{"formula": "hexagonal GeSn", "sg": "P-6m2", "xc": "PET-OMat-S (machine-learned potential)", "conventional cell volume [Å³]": 120.1, "number of formula units Z": 2, "volume per atom [Å³]": 30.03}
{"formula": "triclinic BaAlO4", "sg": "P1", "xc": "r²SCAN", "unit cell volume [Å³]": 365.0, "number of atoms in the cell": 24, "volume per atom [Å³]": 15.21}
{"formula": "ZrHf3Si8", "sg": "Amm2", "xc": "r²SCAN", "volume of the unit cell [Å³]": 391.5, "number of formula units Z": 2}
{"formula": "D022 HfAl3", "sg": "I4/mmm", "xc": "PET-MAD-S 1.6 (machine-learned potential)", "unit-cell volume [Å³]": 136.3, "number of atoms in the cell": 8}
{"formula": "Bi3O3S", "sg": "P-31m", "xc": "r²SCAN", "unit cell volume [Å³]": 272.2, "number of formula units Z": 2, "volume per atom [Å³]": 19.44}
{"formula": "cristobalite-type AlPO4", "sg": "I-4", "xc": "PET-MAD-S 1.6 (machine-learned potential)", "cell volume [Å³]": 185.7, "number of formula units Z": 2}
{"formula": "cubic sodium barium antimonide (NaBaSb6)", "sg": "Fm-3m", "xc": "GGA-PBEsol", "volume of the unit cell (32 atoms) [Å³]": 888.3, "volume per atom [Å³]": 27.76}
{"formula": "cubic gold tin antimonide (AuSnSb)", "sg": "F-43m", "xc": "PET-OMat-S (machine-learned potential)", "unit cell volume [Å³]": 321.0, "number of atoms in the cell": 12}
{"formula": "hexagonal intermetallic SrAu2Al3", "sg": "P6/mmm", "xc": "HSE", "unit cell volume (6 atoms) [Å³]": 120.0}
{"formula": "hexagonal Rb2GeSi3O9", "sg": "P63/m", "xc": "r²SCAN", "volume of the conventional unit cell (30 atoms) [Å³]": 393.6, "volume per atom [Å³]": 13.12}
{"formula": "LaCoF5", "sg": "C2/c", "xc": "r²SCAN+U", "unit-cell volume (28 atoms) [Å³]": 458.9, "volume per atom [Å³]": 16.39}
{"formula": "monoclinic Au2Cs6H3Cl", "sg": "C2/m", "xc": "r²SCAN+rVV10", "cell volume V (24 atoms) [Å³]": 841.2}
{"formula": "orthorhombic intermetallic PdPb", "sg": "Cmcm", "xc": "PET-MAD-S 1.6 (machine-learned potential)", "unit-cell volume [Å³]": 177.3, "number of atoms in the cell": 8}
{"formula": "orthorhombic intermetallic NbMo2Pt", "sg": "Ama2", "xc": "GGA-PBEsol", "unit cell volume (16 atoms) [Å³]": 252.5, "volume per atom [Å³]": 15.78}
{"formula": "triclinic sodium manganese sulfide (NaMn5S8)", "sg": "P1", "xc": "r²SCAN", "unit cell volume (14 atoms) [Å³]": 269.6}
{"formula": "monoclinic silver oxide (AgO)", "sg": "P2/m", "xc": "r²SCAN", "cell volume V (Z = 6) [Å³]": 166.1, "volume per atom [Å³]": 13.84}
{"formula": "tetragonal calcium oxide (CaO2)", "sg": "I4/mmm", "xc": "r²SCAN", "unit cell volume [Å³]": 71.94, "number of atoms in the cell": 6}
{"formula": "RhGe2Te2Se2", "sg": "C2/m", "xc": "r²SCAN+rVV10", "volume of the conventional unit cell [Å³]": 337.0, "number of formula units Z": 2}
{"formula": "orthorhombic AlAgSeS", "sg": "I212121", "xc": "GGA-PBE", "unit cell volume (16 atoms) [Å³]": 374.4}
{"formula": "tetragonal intermetallic ZnAg5", "sg": "P4/mmm", "xc": "DFT-LDA", "unit cell volume (Z = 1) [Å³]": 93.60}
{"formula": "Ca2MnIrO6", "sg": "C2/m", "xc": "r²SCAN+U", "volume of the unit cell [Å³]": 223.0, "number of atoms in the cell": 20}
{"formula": "trigonal calcium tin sulfide (CaSn2S3)", "sg": "P-3m1", "xc": "WC", "conventional cell volume [Å³]": 144.1, "number of atoms in the cell": 6}
{"formula": "orthorhombic Ac2HPO2", "sg": "Pbcm", "xc": "r²SCAN+D4", "conventional cell volume [Å³]": 461.5, "number of formula units Z": 4}
{"formula": "monoclinic IrY4Te2Se", "sg": "P2/m", "xc": "r²SCAN+rVV10", "conventional cell volume (8 atoms) [Å³]": 214.8, "volume per atom [Å³]": 26.85}
{"formula": "Cs3CuTiS4", "sg": "C2", "xc": "r²SCAN", "unit-cell volume (Z = 2) [Å³]": 625.0, "volume per atom [Å³]": 34.72}
{"formula": "wurtzite InN", "xc": "GGA-PBE", "volume of the conventional unit cell [Å³]": 64.37, "number of atoms in the cell": 4}
{"formula": "tetragonal vanadium tantalum oxide (VTaO4)", "sg": "I41md", "xc": "r²SCAN+rVV10", "unit cell volume [Å³]": 263.1, "number of atoms in the cell": 24, "volume per atom [Å³]": 10.96}
{"formula": "TaCoPd", "sg": "Cmcm", "xc": "r²SCAN", "conventional cell volume (Z = 4) [Å³]": 171.8}
{"formula": "monoclinic thallium iron sulfide (TlFe2S3)", "sg": "P21/m", "xc": "r²SCAN", "volume of the conventional unit cell (Z = 2) [Å³]": 277.0}
{"formula": "beta-MoGe2", "xc": "GGA-PBEsol", "volume of the conventional unit cell (Z = 2) [Å³]": 89.01}
{"formula": "cubic europium lead nitride (Eu3PbN)", "sg": "Pm-3m", "xc": "r²SCAN+rVV10", "unit cell volume [Å³]": 126.2, "number of atoms in the cell": 5}
{"formula": "monoclinic hafnium zirconium nitride (Hf2ZrN)", "sg": "C2/m", "xc": "GGA-PBEsol", "cell volume (Z = 2) [Å³]": 137.3}